{"compound": "Sr2YRuO6", "space_group": "P21/c", "system": "at 300 K", "method": "DFT (r2SCAN)", "100 × F_cubic/F_harmonic at classical thermal displacements": 15, "four-phonon percentage of the total scattering rate of heat-carrying phonons": 10, "percentage contribution of tunneling to thermal conductivity": 13}
{"compound": "Zr2Al4C5", "space_group": "R-3m", "system": "at 600 K", "method": "DFT (r2SCAN)", "100 × F_cubic/F_harmonic at classical thermal displacements": 18, "four-phonon percentage of the total scattering rate of heat-carrying phonons": 7, "percentage contribution of tunneling to thermal conductivity": 4}
{"compound": "tristrontium dibismuthide", "space_group": "R3̄", "system": "at 600 K", "method": "r2SCAN+rVV10", "100 × F_cubic/F_harmonic at classical thermal displacements": 27, "four-phonon percentage of the total scattering rate of heat-carrying phonons": 10, "percentage contribution of tunneling to thermal conductivity": 24}
{"compound": "YBi2FeO6", "space_group": "R3", "system": "at 300 K", "method": "r2SCAN+U", "100 × F_cubic/F_harmonic at classical thermal displacements": 15, "four-phonon percentage of the total scattering rate of heat-carrying phonons": 15, "percentage contribution of tunneling to thermal conductivity": 31}
{"compound": "Y₃AgO₆", "space_group": "P1̄", "system": "at 600 K", "method": "DFT (r2SCAN)", "100 × F_cubic/F_harmonic at classical thermal displacements": 21, "four-phonon percentage of the total scattering rate of heat-carrying phonons": 8, "percentage contribution of tunneling to thermal conductivity": 11}
{"compound": "chromium antimonate", "space_group": "Cmmm", "system": "at 600 K", "method": "r2SCAN+U", "100 × F_cubic/F_harmonic at classical thermal displacements": 18, "four-phonon percentage of the total scattering rate of heat-carrying phonons": 7, "percentage contribution of tunneling to thermal conductivity": 1}
{"compound": "NaLiNi(PO₄)F", "space_group": "P2₁/c", "system": "at 600 K", "method": "r2SCAN+U", "100 × F_cubic/F_harmonic at classical thermal displacements": 21, "four-phonon percentage of the total scattering rate of heat-carrying phonons": 27, "percentage contribution of tunneling to thermal conductivity": 51}
{"compound": "zinc telluride", "system": "at 300 K", "method": "r2SCAN+rVV10", "100 × F_cubic/F_harmonic at classical thermal displacements": 21, "four-phonon percentage of the total scattering rate of heat-carrying phonons": 26, "percentage contribution of tunneling to thermal conductivity": 1}
{"compound": "HfP2Se6", "space_group": "R3", "system": "at 600 K", "method": "r2SCAN+rVV10", "100 × F_cubic/F_harmonic at classical thermal displacements": 24, "four-phonon percentage of the total scattering rate of heat-carrying phonons": 13, "percentage contribution of tunneling to thermal conductivity": 7}
{"compound": "Ni₂Co(PO₄)₂", "space_group": "P2₁", "system": "at 600 K", "method": "r2SCAN+U", "100 × F_cubic/F_harmonic at classical thermal displacements": 19, "four-phonon percentage of the total scattering rate of heat-carrying phonons": 9, "percentage contribution of tunneling to thermal conductivity": 18}
{"compound": "SiAs₄Se₈", "space_group": "F4̄3m", "system": "at 300 K", "method": "r2SCAN+rVV10", "100 × F_cubic/F_harmonic at classical thermal displacements": 18, "four-phonon percentage of the total scattering rate of heat-carrying phonons": 11, "percentage contribution of tunneling to thermal conductivity": 23}
{"compound": "SrTe₂", "space_group": "I4/mcm", "system": "at 300 K", "method": "r2SCAN+rVV10", "100 × F_cubic/F_harmonic at classical thermal displacements": 22, "four-phonon percentage of the total scattering rate of heat-carrying phonons": 8, "percentage contribution of tunneling to thermal conductivity": 5}
{"compound": "GaPO₃S", "space_group": "P1", "system": "at 300 K", "method": "DFT (r2SCAN)", "100 × F_cubic/F_harmonic at classical thermal displacements": 14}
{"compound": "zinc germanium nitride", "space_group": "P2₁/c", "system": "at 600 K", "method": "DFT (r2SCAN)", "100 × F_cubic/F_harmonic at classical thermal displacements": 20, "four-phonon percentage of the total scattering rate of heat-carrying phonons": 9, "percentage contribution of tunneling to thermal conductivity": 2}
{"compound": "Sr₂Mg(BO₃)₂", "space_group": "C2/m", "system": "at 600 K", "method": "DFT (r2SCAN)", "100 × F_cubic/F_harmonic at classical thermal displacements": 19, "four-phonon percentage of the total scattering rate of heat-carrying phonons": 15, "percentage contribution of tunneling to thermal conductivity": 20}
{"compound": "CuInSe2", "space_group": "P3m1", "system": "at 300 K", "method": "r2SCAN+rVV10", "100 × F_cubic/F_harmonic at classical thermal displacements": 24, "four-phonon percentage of the total scattering rate of heat-carrying phonons": 23, "percentage contribution of tunneling to thermal conductivity": 2}
{"compound": "MgTeO₄", "space_group": "Cmmm", "system": "at 300 K", "method": "DFT (r2SCAN)", "100 × F_cubic/F_harmonic at classical thermal displacements": 12, "four-phonon percentage of the total scattering rate of heat-carrying phonons": 5, "percentage contribution of tunneling to thermal conductivity": 1}
{"compound": "aluminum phosphide", "space_group": "P4₂/mnm", "system": "at 300 K", "method": "DFT (r2SCAN)", "100 × F_cubic/F_harmonic at classical thermal displacements": 17, "four-phonon percentage of the total scattering rate of heat-carrying phonons": 9, "percentage contribution of tunneling to thermal conductivity": 0.00}
{"compound": "Bi₂FeInO₆", "space_group": "R3", "system": "at 300 K", "method": "r2SCAN+U", "100 × F_cubic/F_harmonic at classical thermal displacements": 16, "four-phonon percentage of the total scattering rate of heat-carrying phonons": 14, "percentage contribution of tunneling to thermal conductivity": 18}
{"compound": "BaSrZnS₃", "space_group": "Pnma", "system": "at 300 K", "method": "r2SCAN+rVV10", "100 × F_cubic/F_harmonic at classical thermal displacements": 19, "four-phonon percentage of the total scattering rate of heat-carrying phonons": 5, "percentage contribution of tunneling to thermal conductivity": 7}
{"compound": "La₃CuSiSe₇", "space_group": "P6₃", "system": "at 300 K", "method": "r2SCAN+rVV10", "100 × F_cubic/F_harmonic at classical thermal displacements": 17, "four-phonon percentage of the total scattering rate of heat-carrying phonons": 5, "percentage contribution of tunneling to thermal conductivity": 8}